Calculated properties

formula & symmetry & case & functional & result & measured \\
\hline
Ba2CuTeO6 & I4/mmm & - & DFT-r2SCAN & net magnetization 0.00 μB per atom & - \\
ThW$_{2}$O$_{8}$ & I$\bar{4}$ & - & DFT-r2SCAN & density 7.55 g/cc; E$_{compound}$ − E$_{competing}$ phases 43 meV per atom; E$_{coh}$ per atom 6.84 eV atom⁻¹ & - \\
WMoC & P3m1 & - & DFT-r2SCAN & density of states within about 0.2 eV of the Fermi energy 0.466 states/eV per atom; mean Fermi velocity ⟨v$_{F}$⟩ 6.581 10⁵ m/s; G$_{Hill}$ 161.2 GPa; isotropic Young's modulus in the Voigt–Reuss–Hill (VRH) scheme 412.0 GPa; second-order elastic constant C$_{11}$ 523.1 GPa; second-order elastic constant C$_{12}$ 148.7 GPa & - \\
SrCu & P63/mmc & - & r²SCAN+rVV10 & formation energy from the elements -0.05 eV atom⁻¹ & - \\
CaCu5-type LaNi$_{5}$ & - & - & DFT-PBEsol & formation energy from the elements -0.26 eV atom⁻¹ & formation enthalpy -159.1 kJ/mol (298 K, HCl solution calorimetry) \\
WS$_{2}$ & P6$_{3}$/mmc & 2D form, number of layers: 2 & PBE+D3(BJ) & energy of cleavage 0.57 J/m^2 & - \\
Zr$_{3}$Ni$_{3}$Bi$_{4}$ & I$\bar{4}$3d & - & DFT-r2SCAN & net magnetization 0.00 μB per atom & - \\
KFeBO$_{4}$ & C2 & - & r²SCAN+U & calculated min. direct gap 2.74 eV & - \\